Computed values

r2SCAN+rVV10 and r2SCAN gives hexagonal W2MoS6 [No. 187] a centre of the most intense infrared absorption band of 385 1/cm, an integrated intensity of the strongest infrared absorption band of 38.8 km/mol, a total intensity of the IR-active modes of 59.1 km/mol and a highest LO frequency of the IR-active modes of 473 1/cm.
r2SCAN predicts that orthorhombic Ca4Bi6O13 [No. 38] has a centre of the most intense infrared absorption band of 354 1/cm, an integrated intensity of the strongest infrared absorption band of 2275 km/mol, a total intensity of the IR-active modes of 19551 km/mol and a highest LO frequency of the IR-active modes of 714 1/cm.
r2SCAN predicts that KIO3 [R3c] has a centre of the most intense infrared absorption band of 717 1/cm, an integrated intensity of the strongest infrared absorption band of 1652 km/mol, a total intensity of the IR-active modes of 2414 km/mol and a highest LO frequency of the IR-active modes of 812 1/cm.
r2SCAN+rVV10 and r2SCAN gives tetragonal AgAlSnTe4 [No. 82] a centre of the most intense infrared absorption band of 315 1/cm, an integrated intensity of the strongest infrared absorption band of 510 km/mol, a total intensity of the IR-active modes of 1153 km/mol and a highest LO frequency of the IR-active modes of 324 1/cm.